Calculated properties

rVV10 predicts that tetrafluorosilane in C2/c, #15 has a unit cell volume of 278.1 Å³, a number of atoms in the cell of 20 and a volume per atom of 13.90 Å³. DFT-PBE gives BaSr3In4O10 in P1 a cell volume V (18 atoms) of 297.9 Å³. DFT (LDA) gives ordered In0.5Al0.5As0.5Sb0.5 in R3m, #160 a unit cell volume (hexagonal axes, 12 atoms) of 334.8 Å³. PET-OMat-S (machine-learned potential) predicts that TiTa2N3 in P-6, #174 has a cell volume of 67.24 Å³ and a number of atoms in the cell of 6. DFT-r2SCAN predicts that PNi2GaO6 in R3, #146 has a cell volume V (hexagonal axes, Z = 3) of 268.5 Å³. r2SCAN+rVV10 gives CoSeI in Pmmn, #59 a unit cell volume of 143.6 Å³ and a number of atoms in the cell of 6. DFT-r2SCAN gives BiSO in I4/mmm, #139 a volume of the conventional unit cell (Z = 4) of 226.8 Å³. optB86b-vdW predicts that VNbZrN3 in P-3m1, #164 has a volume of the conventional unit cell (12 atoms) of 125.3 Å³.